When Ca4As3 [Pbam] is calculated with r2SCAN+rVV10 with HSE06 band edges, the n type limit below conduction band is -0.48 eV.

When edgarbaileyite (Hg6Si2O7) is calculated with r2SCAN with HSE06 band edges (remark: only lower bounds), the n type limit below conduction band is 0.20 eV.